| formula | space group | theory | result |
|---|---|---|---|
| lanthanum indate (100)/HfGeTe4(010) | - | r2SCAN+rVV10 with HSE06 band edges | valence band offset ΔEv (positive if lower in the substrate) -2.28 eV; conduction band offset ΔEc (positive if lower in the substrate) 1.42 eV |
| monoclinic Ca2Au2O3 | C2/m, #12 | DFT (r2SCAN) | net spin moment 0.00 μB per atom |